Computed values

With r2SCAN+rVV10, we obtain for La4AsNSe2 in P2/m a mean Bader effective charge QB of La of 1.61 e, a mean Bader effective charge QB of As of -1.76 e, a mean Bader effective charge QB of N of -1.87 e and a mean Bader effective charge QB of Se of -1.40 e.